DFT results

## Ba24RhSb5I30 in C2/m
HSEsol results
volume of the unit cell (120 atoms): 5855 Å³

## MgGeO2 in P4mm
PBE+D3(BJ) results
unit cell volume (4 atoms): 59.08 Å³

## HgMg3Sb8 in C222, no. 21
r²SCAN+rVV10 results
cell volume: 745.0 Å³
number of formula units Z: 2

## In2AgNiPd in P3m1, no. 156
SevenNet-0 (machine-learned potential) results
conventional cell volume: 92.58 Å³
number of formula units Z: 1
volume per atom: 18.52 Å³

## Be3Tl2S4 in Ibam, no. 72
r2SCAN meta-GGA results
unit cell volume (36 atoms): 698.0 Å³
volume per atom: 19.39 Å³

## InNi2Mn in Fm-3m, no. 225
DFT (PBE) results
cell volume V (Z = 4): 222.8 Å³

## SnGe5 in P3m1
HSE06 hybrid DFT results
volume of the unit cell: 149.5 Å³
number of atoms in the cell: 6

## ScZr2Po3Te3 in P-31m
r²SCAN+rVV10 results
cell volume V: 574.4 Å³
number of formula units Z: 2

## Ga4Nb3Ti in Pmm2, no. 25
PET-MAD-S 1.6 (machine-learned potential) results
cell volume: 131.6 Å³
number of atoms in the cell: 8
volume per atom: 16.44 Å³

## Zn14CuTlS16 in P-4m2, no. 115
r²SCANh results
volume of the unit cell: 636.5 Å³
number of formula units Z: 1

## YTiNO2 in I212121
HSE06 hybrid DFT results
cell volume: 227.3 Å³
number of atoms in the cell: 20

## rock-salt HfC in Fm-3m
r2SCAN meta-GGA results
unit cell volume (8 atoms): 99.52 Å³

## Ga2AuV in P4/mmm, no. 123
r²SCAN-L results
conventional cell volume (Z = 1): 61.91 Å³

## LiAl4O8H3 in Cm, no. 8
r2SCAN meta-GGA results
unit cell volume (96 atoms): 753.6 Å³

## SnHfSi2O8 in Pmmm, no. 47
PET-MAD-S 1.6+D3(BJ) (machine-learned potential) results
volume of the unit cell (12 atoms): 119.1 Å³
volume per atom: 9.925 Å³

## TlAgFr in P21/m, no. 11
r2SCAN meta-GGA results
unit cell volume (Z = 2): 240.8 Å³

## Au3AgMg4 in Im-3m, no. 229
DFT (PBE) results
unit-cell volume: 289.8 Å³
number of formula units Z: 2

## TaNbAsP in Pc
BLYP results
unit cell volume: 142.0 Å³
number of formula units Z: 2

## Zr9Mg3C2N10 in Cmmm, no. 65
r2SCAN meta-GGA results
unit-cell volume: 570.2 Å³
number of formula units Z: 2

## GeSi3O8 in C2, no. 5
DFT-LDA results
unit cell volume (24 atoms): 328.9 Å³

## Ir5Nb3Ta in Imm2, no. 44
HSE06 hybrid DFT results
volume of the conventional unit cell: 282.0 Å³
number of atoms in the cell: 18

## CaY2Mg in P4mm
r2SCAN meta-GGA results
unit-cell volume (4 atoms): 131.2 Å³
volume per atom: 32.81 Å³

## WLi4O4 in I4/m, no. 87
DFT (PBE) results
conventional cell volume: 188.4 Å³
number of atoms in the cell: 18

## In6P5As in P-4m2, no. 115
r2SCAN meta-GGA results
unit cell volume (12 atoms): 314.4 Å³